Simulation summary

Zn2VN3 in Cmc2_1, orthorhombic; r²SCAN with spin–orbit coupling; undoped Seebeck coefficient (a, 900 K) 194 μV/K; undoped Seebeck coefficient (b, 900 K) -215 μV/K; undoped Seebeck coefficient (c, 900 K) -516 μV/K
Cd2OS in Cm, monoclinic; r²SCAN with spin–orbit coupling (remark: The undoped crystal's own electrons and holes change the coefficient by 10 μV/K or more up to 10¹⁸ per cm³ at 600 K and up to 10¹⁹ at 900 K, and the second set's often at heavier doping and lower temperature too. Those values, of which some even have their sign reversed, hang on the gap, and on giving electrons and holes the same relaxation time. r2SCAN usually makes a gap too narrow. HSE06 gives these bands a gap of 1.19 eV); undoped Seebeck coefficient (best conducting, 300 K) -340 μV/K; undoped Seebeck coefficient (best conducting, 600 K) -154 μV/K; undoped Seebeck coefficient (best conducting, 900 K) -94 μV/K; undoped Seebeck coefficient (second, 300 K) -880 μV/K; undoped Seebeck coefficient (second, 600 K) -453 μV/K; undoped Seebeck coefficient (second, 900 K) -317 μV/K
CsGeTaS5 in P-1; HSE06 with spin–orbit coupling; undoped Seebeck coefficient (best conducting, 900 K) -919 μV/K; undoped Seebeck coefficient (second, 900 K) 287 μV/K; undoped Seebeck coefficient (third, 900 K) 445 μV/K
ZnInAsSe in R3m, rhombohedral; r²SCAN with spin–orbit coupling (remark: The undoped crystal's own electrons and holes change the coefficient by 10 μV/K or more up to 10¹⁹ per cm³ at 900 K, and the second set's often at heavier doping and lower temperature too. Those values hang on the gap, and on giving electrons and holes the same relaxation time. r2SCAN usually makes a gap too narrow. HSE06 gives these bands a gap of 0.90 eV); undoped Seebeck coefficient (a, 300 K) -416 μV/K; undoped Seebeck coefficient (a, 600 K) -259 μV/K; undoped Seebeck coefficient (a, 900 K) -176 μV/K; undoped Seebeck coefficient (c, 300 K) -920 μV/K; undoped Seebeck coefficient (c, 600 K) -494 μV/K; undoped Seebeck coefficient (c, 900 K) -351 μV/K
SnSe3 in P21/m; r²SCAN with spin–orbit coupling (remark: The undoped crystal's own electrons and holes change the coefficient by 10 μV/K or more up to 10²⁰ per cm³ at 300 K, up to 10²⁰ at 600 K and up to 10²¹ at 900 K, and the second set's often at heavier doping and lower temperature too. Those values hang on the overlap, and on giving electrons and holes the same relaxation time. r2SCAN can close a real gap. HSE06 gives these bands no gap); undoped Seebeck coefficient (third, 900 K) -31 μV/K
1T-TiSe2; r²SCAN with spin–orbit coupling (remark: The undoped crystal's own electrons and holes change the coefficient by 10 μV/K or more up to 10²⁰ per cm³ at 300 K, up to 10²¹ at 600 K and up to 10²¹ at 900 K, and the second set's often at heavier doping and lower temperature too. Those values, of which some even have their sign reversed, hang on the overlap, and on giving electrons and holes the same relaxation time. r2SCAN can close a real gap. HSE06 gives these bands no gap); undoped Seebeck coefficient (a, 300 K) -16 μV/K; undoped Seebeck coefficient (a, 600 K) -24 μV/K; undoped Seebeck coefficient (a, 900 K) -24 μV/K; undoped Seebeck coefficient (c, 300 K) -3 μV/K; undoped Seebeck coefficient (c, 600 K) 33 μV/K; undoped Seebeck coefficient (c, 900 K) 63 μV/K
ScNbS4 in C2/m, monoclinic; HSE06 with spin–orbit coupling; undoped Seebeck coefficient (300 K) -139 μV/K; undoped Seebeck coefficient (600 K) -64 μV/K; undoped Seebeck coefficient (900 K) -37 μV/K
SrSi2 in P4_332, cubic; r²SCAN with spin–orbit coupling (remark: The undoped crystal's own electrons and holes change the coefficient by 10 μV/K or more up to 10²⁰ per cm³ at 300 K, up to 10²⁰ at 600 K and up to 10²⁰ at 900 K, and the second set's often at heavier doping and lower temperature too. Those values hang on the overlap, and on giving electrons and holes the same relaxation time. r2SCAN can close a real gap. HSE06 gives these bands a gap of 0.05 eV); undoped Seebeck coefficient (300 K) 44 μV/K; undoped Seebeck coefficient (600 K) 62 μV/K; undoped Seebeck coefficient (900 K) 62 μV/K
Ba5Hf4S13 in I4/mmm, tetragonal; r²SCAN with spin–orbit coupling (remark: The undoped crystal's own electrons and holes change the coefficient by 10 μV/K or more up to 10¹⁹ per cm³ at 900 K, and the second set's often at heavier doping and lower temperature too. Those values hang on the gap, and on giving electrons and holes the same relaxation time. r2SCAN usually makes a gap too narrow. HSE06 gives these bands a gap of 1.37 eV); undoped Seebeck coefficient (a, 600 K) -568 μV/K; undoped Seebeck coefficient (a, 900 K) -377 μV/K
Hg2CdS3 in Cc; HSE06 with spin–orbit coupling; undoped Seebeck coefficient (600 K) -552 μV/K; undoped Seebeck coefficient (900 K) -345 μV/K
TaS5 in P2_1/m, monoclinic; r²SCAN with spin–orbit coupling (remark: The undoped crystal's own electrons and holes change the coefficient by 10 μV/K or more up to 10²¹ per cm³ at 300 K, up to 10²¹ at 600 K and up to 10²¹ at 900 K, and the second set's often at heavier doping and lower temperature too. Those values, of which some even have their sign reversed, hang on the overlap, and on giving electrons and holes the same relaxation time. r2SCAN can close a real gap. HSE06 gives these bands no gap); undoped Seebeck coefficient (best conducting, 300 K) -8 μV/K; undoped Seebeck coefficient (best conducting, 600 K) -14 μV/K; undoped Seebeck coefficient (best conducting, 900 K) -18 μV/K
CuGa3P2Se2 in P-4m2, tetragonal; HSE06 with spin–orbit coupling; undoped Seebeck coefficient (a, 900 K) -512 μV/K; undoped Seebeck coefficient (c, 900 K) -708 μV/K
CsCl-type TiFe; HSE06 with spin–orbit coupling; undoped Seebeck coefficient (300 K) 2 μV/K; undoped Seebeck coefficient (600 K) 5 μV/K; undoped Seebeck coefficient (900 K) 10 μV/K
Cu2CdGeSeS3 in Cm, monoclinic; r²SCAN with spin–orbit coupling (remark: The undoped crystal's own electrons and holes change the coefficient by 10 μV/K or more up to 10¹⁸ per cm³ at 600 K and up to 10¹⁹ at 900 K, and the second set's often at heavier doping and lower temperature too. Those values, of which some even have their sign reversed, hang on the gap, and on giving electrons and holes the same relaxation time. r2SCAN usually makes a gap too narrow. HSE06 gives these bands a gap of 1.40 eV); undoped Seebeck coefficient (best conducting, 600 K) -356 μV/K; undoped Seebeck coefficient (best conducting, 900 K) -236 μV/K; undoped Seebeck coefficient (second, 600 K) -303 μV/K; undoped Seebeck coefficient (second, 900 K) -188 μV/K; undoped Seebeck coefficient (third, 600 K) -355 μV/K; undoped Seebeck coefficient (third, 900 K) -223 μV/K
Mg3In2Se6 in R3; r²SCAN with spin–orbit coupling; undoped Seebeck coefficient (a, 900 K) -809 μV/K; undoped Seebeck coefficient (c, 900 K) -372 μV/K
Ca5Al2Sb6 in Pbam, orthorhombic; r²SCAN with spin–orbit coupling (remark: The undoped crystal's own electrons and holes change the coefficient by 10 μV/K or more up to 10¹⁹ per cm³ at 600 K and up to 10²⁰ at 900 K, and the second set's often at heavier doping and lower temperature too. Those values hang on the gap, and on giving electrons and holes the same relaxation time. r2SCAN usually makes a gap too narrow. HSE06 gives these bands a gap of 0.55 eV); undoped Seebeck coefficient (a, 300 K) 313 μV/K; undoped Seebeck coefficient (a, 600 K) 159 μV/K; undoped Seebeck coefficient (a, 900 K) 87 μV/K; undoped Seebeck coefficient (b, 300 K) -504 μV/K; undoped Seebeck coefficient (b, 600 K) -303 μV/K; undoped Seebeck coefficient (b, 900 K) -225 μV/K
Bi5Nb3O15 in Pnc2; r²SCAN with spin–orbit coupling (remark: The holes are so heavy that they may hop rather than move in bands, which the calculation assumes); undoped Seebeck coefficient (b, 900 K) -890 μV/K
BiOSe in I4/mmm; HSE06 with spin–orbit coupling; undoped Seebeck coefficient (600 K) -287 μV/K; undoped Seebeck coefficient (900 K) -223 μV/K
ZnIn2GeN4 in I-42m, tetragonal; HSE06 with spin–orbit coupling; undoped Seebeck coefficient (a, 900 K) -646 μV/K; undoped Seebeck coefficient (c, 900 K) -575 μV/K
LaBiS3 in P2_1/m, monoclinic; HSE06 with spin–orbit coupling; undoped Seebeck coefficient (best conducting, 900 K) -547 μV/K; undoped Seebeck coefficient (second, 900 K) 201 μV/K; undoped Seebeck coefficient (third, 900 K) 71 μV/K
AlTi4N3 MAX phase; r²SCAN with spin–orbit coupling (remark: The undoped crystal's own electrons and holes change the coefficient by 10 μV/K or more up to 10²¹ per cm³ at 300 K, up to 10²¹ at 600 K and up to 10²¹ at 900 K, and the second set's often at heavier doping and lower temperature too. Those values, of which some even have their sign reversed, hang on the overlap, and on giving electrons and holes the same relaxation time. r2SCAN can close a real gap. HSE06 gives these bands no gap); undoped Seebeck coefficient (600 K) -30 μV/K; undoped Seebeck coefficient (900 K) -42 μV/K
CdS in R3m, rhombohedral; r²SCAN with spin–orbit coupling; undoped Seebeck coefficient (900 K) -702 μV/K
Ag2SnSiTe4 in Fmm2, orthorhombic; r²SCAN with spin–orbit coupling (remark: The undoped crystal's own electrons and holes change the coefficient by 10 μV/K or more up to 10¹⁸ per cm³ at 600 K and up to 10¹⁹ at 900 K, and the second set's often at heavier doping and lower temperature too. Those values, of which some even have their sign reversed, hang on the gap, and on giving electrons and holes the same relaxation time. r2SCAN usually makes a gap too narrow. HSE06 gives these bands a gap of 0.70 eV); undoped Seebeck coefficient (a, 300 K) -198 μV/K; undoped Seebeck coefficient (a, 600 K) -134 μV/K; undoped Seebeck coefficient (a, 900 K) -106 μV/K; undoped Seebeck coefficient (b, 300 K) -73 μV/K; undoped Seebeck coefficient (b, 600 K) 85 μV/K; undoped Seebeck coefficient (b, 900 K) 15 μV/K
Nb2PdSe2S4 in C2/m; r²SCAN with spin–orbit coupling (remark: The undoped crystal's own electrons and holes change the coefficient by 10 μV/K or more up to 10²¹ per cm³ at 300 K, up to 10²¹ at 600 K and up to 10²¹ at 900 K, and the second set's often at heavier doping and lower temperature too. Those values, of which some even have their sign reversed, hang on the overlap, and on giving electrons and holes the same relaxation time. r2SCAN can close a real gap); undoped Seebeck coefficient (600 K) -13 μV/K; undoped Seebeck coefficient (900 K) -17 μV/K